Calculated properties

We ran DFT-r2SCAN on Y2Ru3Ga (space group R-3m) and found that its formation energy is -0.46 eV per atom.
When triclinic C24H10F24N10Ir2 (space group P-1) is calculated with vdW-DF-cx (remark: doubtful: it includes the strain energy of another functional's geometry), the formation energy is -0.81 eV per atom.
When tetragonal K3NiCl6 (space group P4/mnc) is calculated with r2SCAN+U+rVV10, the formation energy is -1.58 eV per atom.
When monoclinic Ho4Ni2InGe4 (space group C2/m) is calculated with DFT-r2SCAN, the formation energy is -0.87 eV per atom.
We ran DFT-r2SCAN on hexagonal ordered V2Ge0.5Si0.5C (space group P-6m2) and found that its formation energy is -0.56 eV per atom.
When tetragonal Zn2BiI (space group P4/mmm) is calculated with PET-OMat-S (machine-learned potential), the formation energy is -0.01 eV per atom.
When orthorhombic LaMgGa (space group Pnma) is calculated with DFT-r2SCAN, the formation energy is -0.51 eV per atom.
When CsAgIn2Br8 (space group P-3) is calculated with r2SCAN+rVV10, the formation energy is -1.09 eV per atom.